Calculations on LiNiScF6 (#102) with r2SCAN+U yield a Ni 3d orbital occupancy per atom of 8.1, a normalized first moment of the occupied Ni 3d projected density of states about the VBM of -1.37 eV, a Sc 3d orbital occupancy per atom of 1.0, a normalized first moment of the occupied Sc 3d projected density of states about the VBM of -3.37 eV, a F 2p orbital occupancy per atom of 5.7 and a normalized first moment of the occupied F 2p projected density of states about the VBM of -2.72 eV.
With r2SCAN with spin–orbit coupling, we obtain for Ag2GeO3 (#19) (remark: The undoped crystal's own electrons and holes change the coefficient by 10 μV/K or more up to 10¹⁹ per cm³ at 600 K and up to 10²⁰ at 900 K, and the second set's often at heavier doping and lower temperature too. Those values, of which some even have their sign reversed, hang on the gap, and on giving electrons and holes the same relaxation time. r2SCAN usually makes a gap too narrow. HSE06 gives these bands a gap of 1.29 eV) an intrinsic σ/τ at 300 K of 0.00077 ×10¹⁸ per Ω m s, an intrinsic σ/τ at 600 K of 0.13 ×10¹⁸ per Ω m s and an intrinsic σ/τ at 900 K of 0.96 ×10¹⁸ per Ω m s.
With LDA, we obtain for Pb2Ti4O9F2 (C2/m) (+2% biaxial strain in the (010) plane) (remark: doubtful) a harmonic average of the effective mass of holes over crystal directions of 3.778 m_e.
Calculations on weberite-type Cd2Sb2O7 with r2SCAN yield an electron polaron coupling constant α of 1.52, a polaron binding energy for electrons of 76 meV, an effective mass of the electron polaron of 0.30 m_e, a Fröhlich polaron coupling constant for holes of 4.61, an E_bind of the hole polaron of 240 meV and a hole polaron effective mass of 6.7 m_e.
With PET-OMat-S (machine-learned potential), we obtain for Zr substituting for Fe in Heusler FeCo2Ge (Fm-3m) (1 in 8) a substitution energy E_sub of -0.5 eV.
Calculations on HfZrGe2O8 (#119) with r2SCAN yield an εs of 14.
With r2SCAN with HSE06 band edges, we obtain for F on the N site in wurtzite GaN (remark: further charges may be stable) a (+2/0) CTL above the VBM of 2.65 eV and a (+2/0) CTL below the CBM of 0.54 eV.
Calculations on Zr2Nb2C3 (#12) with r2SCAN yield a density ρ of 6.95 g/cm^3, a formation energy ΔEcp relative to the most competing phases of -8 meV/atom, a cohesive energy Ec of 7.55 eV per atom and a D(EF) of 0.30 per eV per atom.
Calculations on Rb8Ni3O8 (C2/m) with r2SCAN+U shifted to the HSE06 gap yield a calculated onset–gap separation (E_onset − E_gap) of 0.01 eV, an optical absorption edge at 10 μm⁻¹ (direct transitions only) of 2.74 eV, an α_direct at λ = 589 nm of 0.00 per μm and an ideal solar cell efficiency η (thickness L = 0.5 μm, direct absorption) of 4.5 %.
Calculations on Cu(111) (Fm-3m)/Ga2O3(0001) (R-3c) with r2SCAN+rVV10 yield a shortest nearest-neighbor distance across the interface of 2.29 Å and an interfacial dipole of 0.08 eV.
Calculations on HfAuGa2 (#123) with r2SCAN yield an elastic shear modulus of 51.9 GPa, a Young's modulus E of 138 GPa, a Poisson ratio (ν) of 0.33, a density ρ of 12.5 g/cm^3, a K of 132 GPa and a universal anisotropy of 0.38.
Calculations on InAlPAs (Pmm2) (+0.75% uniaxial strain along [001]) with PBEsol (remark: without LO-TO splitting) yield an ω_max(Γ) of 405 1/cm.